Calculated properties

At the LDA level, Sn2Ga2Te5 in P-3m1 shows a cell volume V (9 atoms) of 252.0 Å³.
At the r2SCAN+U level, WSi2O6 in C2/c shows a cell volume of 444.6 Å³, a number of atoms in the cell of 36 and a volume per atom of 12.35 Å³.